{"compound": "PbB₄O₇", "space_group": "No. 31", "system": "interstitial lead (Pbᵢ)", "method": "r²SCAN with HSE06 band edges", "remark": "further charges may be stable", "unpaired electron count at charge +4": 0.00, "unpaired electron count at charge +2": 0.00, "unpaired electron count at charge +1": 1, "unpaired electron count at charge 0": 0.00}
{"compound": "xenotime-type ScAsO₄", "system": "arsenic-on-scandium antisite defect (As_Sc)", "method": "r²SCAN with HSE06 band edges", "remark": "further charges may be stable", "unpaired electron count at charge +2": 0.00, "unpaired electron count at charge +1": 1, "unpaired electron count at charge 0": 0.00}
{"compound": "La₃Cu₃Sb₄", "space_group": "No. 220", "system": "lanthanum-on-copper antisite defect (La_Cu)", "method": "r²SCAN with HSE06 band edges", "remark": "further charges may be stable", "unpaired electron count at charge +2": 0.00, "unpaired electron count at charge +1": 1}
{"compound": "delafossite CuRhO₂", "space_group": "No. 166", "system": "interstitial oxygen (Oᵢ)", "method": "r²SCAN with HSE06 band edges", "remark": "further charges may be stable", "unpaired electron count at charge 0": 2}
{"compound": "Cu₃NbSe₂S₂", "space_group": "No. 35", "system": "niobium vacancy (V_Nb)", "method": "r²SCAN with HSE06 band edges", "unpaired electron count at charge +1": 0.00, "unpaired electron count at charge 0": 1, "unpaired electron count at charge -1": 2, "unpaired electron count at charge -2": 3}
{"compound": "ZnSnSb₂", "space_group": "No. 122", "system": "niobium-for-tin substitution (Nb_Sn)", "method": "r²SCAN+rVV10 with HSE06 band edges", "unpaired electron count at charge 0": 1, "unpaired electron count at charge -1": 2}
{"compound": "La₃SbS₆", "space_group": "No. 36", "system": "tin-for-antimony substitution (Sn_Sb)", "method": "r²SCAN+rVV10 with HSE06 band edges", "unpaired electron count at charge +1": 0.00, "unpaired electron count at charge 0": 1, "unpaired electron count at charge -1": 0.00}
{"compound": "YInF₆", "space_group": "No. 225", "system": "magnesium-for-yttrium substitution (Mg_Y)", "method": "r²SCAN with HSE06 band edges", "remark": "further charges may be stable", "unpaired electron count at charge 0": 1, "unpaired electron count at charge -1": 0.00}
{"compound": "MgInAlTe₄", "space_group": "No. 82", "system": "aluminum vacancy (V_Al)", "method": "r²SCAN+rVV10 with HSE06 band edges", "unpaired electron count at charge +3": 0.00, "unpaired electron count at charge +2": 1, "unpaired electron count at charge +1": 0.00, "unpaired electron count at charge 0": 1, "unpaired electron count at charge -2": 1, "unpaired electron count at charge -3": 0.00}
{"compound": "Lu5GaS9", "space_group": "P-1", "system": "Lu on Ga's site", "method": "r²SCAN with HSE06 band edges", "unpaired electron count at charge +1": 1, "unpaired electron count at charge 0": 0.00}
{"compound": "Si", "system": "chromium interstitial (Crᵢ)", "method": "r²SCAN with HSE06 band edges", "unpaired electron count at charge +1": 5, "unpaired electron count at charge 0": 4}
{"compound": "Y2OS2", "space_group": "P21/c", "system": "F on O's site", "method": "r²SCAN with HSE06 band edges", "remark": "further charges may be stable", "unpaired electron count at charge +1": 0.00, "unpaired electron count at charge 0": 1}
{"compound": "Mg₄TeSe₂S", "space_group": "No. 115", "system": "nitrogen-for-selenium substitution (N_Se)", "method": "r²SCAN+rVV10 with HSE06 band edges", "remark": "further charges may be stable", "unpaired electron count at charge 0": 1, "unpaired electron count at charge -1": 0.00}
{"compound": "Ba₂Ge", "space_group": "No. 62", "system": "carbon-for-germanium substitution (C_Ge)", "method": "r²SCAN with HSE06 band edges", "remark": "further charges may be stable", "unpaired electron count at charge +2": 2, "unpaired electron count at charge +1": 1}
{"compound": "Sr₂Bi₂O₇", "space_group": "No. 74", "system": "chromium-for-bismuth substitution (Cr_Bi), site 4b at 0 0 0.5", "method": "r²SCAN with HSE06 band edges", "remark": "further charges may be stable", "unpaired electron count at charge +1": 0.00, "unpaired electron count at charge 0": 1}
{"compound": "bixbyite Y₂O₃", "system": "gold interstitial (Auᵢ)", "method": "r²SCAN with HSE06 band edges", "remark": "further charges may be stable", "unpaired electron count at charge +4": 1, "unpaired electron count at charge +3": 0.00, "unpaired electron count at charge +2": 1, "unpaired electron count at charge +1": 0.00, "unpaired electron count at charge -1": 0.00}
{"compound": "Ra2B5O9I", "space_group": "Pnn2", "system": "I on O's site, site 4c at 0.06 0.28 0.42", "method": "r²SCAN with HSE06 band edges", "unpaired electron count at charge +1": 0.00, "unpaired electron count at charge 0": 1, "unpaired electron count at charge -1": 0.00}
{"compound": "Ca2BiF", "space_group": "P21/c", "system": "Sn on Bi's site", "method": "r²SCAN+rVV10 with HSE06 band edges", "remark": "further charges may be stable", "unpaired electron count at charge 0": 1, "unpaired electron count at charge -1": 0.00}
{"compound": "Sr2TaN3", "space_group": "C2/c", "system": "interstitial N", "method": "r²SCAN with HSE06 band edges", "remark": "further charges may be stable", "unpaired electron count at charge +3": 0.00, "unpaired electron count at charge +1": 0.00, "unpaired electron count at charge 0": 1, "unpaired electron count at charge -1": 0.00, "unpaired electron count at charge -3": 0.00}